tetragonal FeCo5Ga2 (space group P4/mmm)
functional: r2SCAN
energy released in the reaction with solid sulfur: 1.15 eV per S atom
first-step mass gain due to S uptake: 6.5 %